{"formula": "NbZn3Al3", "sg": "R-3m", "xc": "DFT-r2SCAN", "cell volume V (hexagonal axes, Z = 3) [Å³]": 354.7}
{"formula": "HgPtNbLi", "sg": "F-43m", "xc": "PET-OMat-S (machine-learned potential)", "cell volume V (Z = 4) [Å³]": 263.8, "volume per atom [Å³]": 16.49}